Calculated properties

Task: estimate the r²SCAN result for Y4C3 [I-43d] (at 600 K).
Answer: median mean free path of heat carriers 2.1 nm, median heat-carrier speed 2.3 km s⁻¹ and median lifetime of heat-carrying phonons 0.95 ps

Task: estimate the r2SCAN+U result for Ba$_2$FeO$_3$F [P4/nmm, #129] (evaluated at temperature T = 300 K).
Answer: median mean free path of heat carriers 23 nm, median heat-carrier speed 2.3 km s⁻¹ and median lifetime of heat-carrying phonons 8.5 ps